(130) NiFe2O4 surface (C2/m) | r2SCAN+U (remark: may be polar) | surface formation energy: 1.5 J m⁻²
Mg6Ni (P-1), (010) surface, no spin | DFT-r2SCAN | surface formation energy: 0.8 J m⁻²